First-principles data

formula & space group & system & theory & result \\
\hline
Cu$_2$Lu$_2$O$_2$SSe & P4mm & - & HSE06 & computed smallest direct gap 2.35 eV; computed E$_g$ (with SOC) 2.29 eV \\
Lu$_2$O$_4$ & C2/m & - & r2SCAN & ∂E$_g$/∂p 10.7 meV/GPa; computed band gap volume deformation potential -1.86 eV; computed direct-gap volume deformation potential a$_V$ -1.79 eV; bulk modulus (K) 173 GPa \\
TlYTe2 & R3m & - & vdW-DF3-opt1 & electron band mass 0.40 m₀ \\
SiSeS & Ima2 & electrons & HSE06 with spin–orbit coupling & (S²σ/τ)_max at T = 300 K 6.2 ×10¹⁰ W/(m K² s); (S²σ/τ)_max at T = 600 K 16 ×10¹⁰ W/(m K² s); (S²σ/τ)_max at T = 900 K 29 ×10¹⁰ W/(m K² s) \\
Cl$_4$Os & Cmmm & (001) biaxial strain, ε = +1% & GW (G0W0 from r²SCAN) & computed energy gap 2.4 eV \\
CaY$_4$ & I4/m & - & r2SCAN & Y 4d orbital occupancy per atom 2.1; normalized first moment of the occupied Y 4d projected density of states about E$_F$ -0.85 eV \\
FrRb2Au3 & P4/mmm & - & r2SCAN & electron eff. mass (ab plane) 0.23 m₀; effective electron mass in the c direction 0.33 m₀ \\
BaF$_6$Rb & Pm$\bar{3}$ & - & HSE06 & computed smallest direct gap 4.41 eV \\